Computed values

[PBEsol] GaAl6As5Sb2 (R3m): volume of the conventional unit cell (hexagonal axes) = 1031 Å³, number of formula units Z = 3, volume per atom = 24.54 Å³
[LDA] TiCoGe (P6₃/mmc): volume of the unit cell = 76.21 Å³, number of formula units Z = 2
[r2SCAN] Ca₃Ta₂O₈ (Cmce): unit cell volume (52 atoms) = 789.4 Å³
[r2SCAN+rVV10] K₅Bi₅Te₄S₆ (P1̄): unit cell volume = 606.4 Å³, number of formula units Z = 1, volume per atom = 30.32 Å³
[PBEsol] SnSi₄Ge₂C (Cm): conventional cell volume = 303.7 Å³, number of atoms in the cell = 16
[MACE-MPA-0 (machine-learned potential)] Ba₂FeF₆ (I4/mmm) (remark: doubtful: it relaxed to a cell whose proportions differ from the given one's by over 8%): conventional cell volume = 298.0 Å³, number of atoms in the cell = 18
[PET-OMat-S+D3(BJ) (machine-learned potential)] C₈H₁₈N₂O₄ (C2/m): cell volume (64 atoms) = 517.8 Å³
[r2SCAN] RbRu₂O₅F (I4₁md): cell volume V = 524.9 Å³, number of atoms in the cell = 36
[HSE06] Ca₁₆CN₈F₇ (P1̄): unit-cell volume (Z = 1) = 502.4 Å³, volume per atom = 15.70 Å³
[SevenNet-0 (machine-learned potential)] HfZrO₄ (I4₁/a): volume of the conventional unit cell (24 atoms) = 276.6 Å³, volume per atom = 11.53 Å³
[r2SCAN] Ba₂CoAuN₂ (Pmmm): volume of the conventional unit cell (Z = 1) = 122.7 Å³
[PBE] Ti₂Ta₂Si₃Ge (Pmm2): volume of the unit cell = 124.9 Å³, number of formula units Z = 1, volume per atom = 15.61 Å³